Calculations on Mg₄In₅Sn₂ [P2/m] with DFT (r2SCAN) yield a shear modulus μ of 14.2 GPa, a Young's modulus E of 38.5 GPa, a ν of 0.36, a ρ_calc of 5.69 g/cm^3, a bulk modulus (K) of 44.6 GPa and an A^U of 0.84.
Calculations on AgCuCdSiS₄ [I4̄] with DFT (r2SCAN) yield an average linear thermal expansion coefficient at 300 K of 8.0 ×10⁻⁶ K⁻¹, an average linear thermal expansion coefficient between 300 and 1000 K of 8.9 ×10⁻⁶ K⁻¹, a fully quasi-harmonic thermal expansion coefficient at 300 K of 8.4 ×10⁻⁶ K⁻¹, an average Gruneisen parameter at 300 K of 0.96, a thermal pressure coefficient at 300 K of 1.7 MPa/K and a zero-point lattice expansion ΔV/V of 0.56 % of volume.